Computed values

RbPbPdF₆ in Imma / r²SCAN / magnetic moment per atom: 0.0 μB/atom
Li₂CrCl₄ in C2/c / r2SCAN+U / magnetic moment per atom: 0.0 μB/atom
Tl₃PuS₃ in P2₁/m / r2SCAN+rVV10 / magnetic moment per atom: 0.7 μB/atom
La₅NiSn₂ in Pbam / r²SCAN / magnetic moment per atom: 0.0 μB/atom
MoFe₄ in I4/m / r²SCAN / magnetic moment per atom: 1.8 μB/atom
MoPt₃ in Pm3̄m / PBEsol / magnetic moment per atom: 0.4 μB/atom
RbCuAuBr₆ in P1 / r2SCAN+U+rVV10 / magnetic moment per atom: 0.1 μB/atom
Y₆Fe₉Al₅ in I4/mcm / r²SCAN / magnetic moment per atom: 0.9 μB/atom